Computed values

## orthorhombic NiRhAl4 (space group Pmn2_1)
r2SCAN results
volume of the conventional unit cell: 164.4 Å³
number of formula units Z: 2

## V3Mo2Ru (space group Cmmm)
PBEsol results
volume of the unit cell: 328.7 Å³
number of atoms in the cell: 24